Simulation summary

* tetragonal YNi4Sn2 in I4/mcm: r2SCAN hyperbolic bandwidth 0.00 eV, average interband ε₂ between 800 and 2500 nm 28
* rutile SnO2 in P42/mnm, +3% biaxial strain in the (100) plane, other dimensions held: r2SCAN direction-averaged in-plane stress σip (positive for tension) 13.00 GPa
* tetragonal La3Cu in P4/mmm: LDA+U+SOC N(E) within ~0.4 eV of EF 1.266 states/eV per atom
* tetragonal Y2RhCoC in P4/mmm, neutral vacancy on the Co sublattice, 30-atom cell: r²SCAN+rVV10 N(E) within ~0.4 eV of EF 0.594 states/eV per atom
* InGaBP3 in P63mc: r2SCAN unit cell dimension a 3.727 angstrom, length of lattice vector c 18.97 angstrom, crystal density 4.195 g/cc, mean nearest-neighbor separation 2.213 angstrom, minimum first-shell distance around Ga 2.315 angstrom, longest Ga bond length in the first coordination shell 2.323 angstrom
* WSi2/4H-SiC(0001) interface: r2SCAN interfacial energy per unit area (γ_int) 2.44 J/m2
* tetragonal BaNd2S4 in I-42d: r²SCAN+rVV10 (remark: 4f moments left out) net magnetic moment μ 0.00 μ_B/atom
* ZnAs2Te in R3m: HSE06+D3 calculated band gap Eg 0.86 eV
* tetragonal Nb3As in P42/n, (001)-oriented surface, top layer 2 Nb, then NbAs: r2SCAN γ_surf 2.29 J/m2
* Cs4SiI3 in I-43m: SCAN cell volume per atom 54.2 Å3/atom
* monoclinic Cu2Al2Te3S in C2: r²SCAN and r²SCAN+rVV10 (remark: signs depend on the cell's orientation) linear electro-optic coefficient r22 -0.71 pm/V, linear electro-optic coefficient r61 0.30 pm/V
* monoclinic Pb6CdSnSe8 in P2/m, -1% uniaxial strain along [100]: HSE06 calculated band gap Eg 0.43 eV